{"compound": "K3Sc3SnSe8", "space_group": "R-3m", "method": "r2SCAN+rVV10", "mean net atomic charge of K from Bader analysis [e]": 0.80, "mean net atomic charge of Sc from Bader analysis [e]": 1.83, "mean net atomic charge of Sn from Bader analysis [e]": 1.39, "mean net atomic charge of Se from Bader analysis [e]": -1.16}
{"compound": "tetragonal FePt2Be", "space_group": "P4/mmm", "method": "r2SCAN meta-GGA", "magnetic moment [Bohr magnetons per atom]": 0.90}
{"compound": "monoclinic Rb2InGe4As7", "space_group": "Cm", "method": "r2SCAN meta-GGA", "atomic volume [Å³ per atom]": 28.6}
{"compound": "triclinic YMo6Se4S4", "space_group": "P1", "method": "r2SCAN meta-GGA", "remark": "metallic, and in good metals electrons carry most of the heat", "ratio of bulk modulus to shear modulus": 2.34, "longitudinal speed of sound [km s⁻¹]": 4.05, "sound velocity vT (shear mode) [km s⁻¹]": 2.11, "mean sound speed [km s⁻¹]": 2.37, "Debye temperature θD [K]": 260, "minimum phonon thermal conductivity [W/(m K)]": 0.63}
{"compound": "monoclinic Zn(N3)2", "space_group": "C2", "method": "HSE06 hybrid DFT", "calculated band gap [eV]": 4.98}
{"compound": "AlB2-type MgB2", "space_group": "P6/mmm", "method": "AM05", "longitudinal velocity of sound [km s⁻¹]": 10.9, "transverse sound velocity [km s⁻¹]": 6.80, "Debye temperature θD [K]": 1029, "measured": "Debye temperature 965 K (polycrystal, calorimetric)"}
{"compound": "orthorhombic Ba2Ag3Ga", "space_group": "Imm2", "method": "r2SCAN meta-GGA", "elastic constant C11 [GPa]": 64.2, "elastic constant C12 [GPa]": 22.5, "elastic constant C13 [GPa]": 40.4, "elastic constant C22 [GPa]": 42.4, "elastic constant C23 [GPa]": 26.1, "elastic constant C33 [GPa]": 63.3}
{"compound": "orthorhombic Mn3Fe", "space_group": "Immm", "method": "r2SCAN meta-GGA", "shear modulus of elasticity [GPa]": 76, "modulus of elasticity in tension [GPa]": 178}